When monoclinic intermetallic Sr2MgAlIn2 in Cm (under uniaxial strain of +2.25% in the [010] direction) is calculated with DFT-HSE06, the lowest ω_opt(Γ) (< 0 if imaginary) is 66.95 1/cm.
When a film of ThSe(100) on α-W(100) is calculated with r2SCAN+rVV10, the separation work is 2.67 J m⁻², the shortest nearest-neighbor distance across the interface is 2.57 angstrom and the contact potential difference is -1.74 eV.